First-principles data

| formula | space group | theory | calculated band gap Eg [eV] | lab value |
|---|---|---|---|---|
| 1T-PtS2 | P-3m1 | HSE06+D3 | 1.3 | band gap 0.95 eV (layer-type structure) |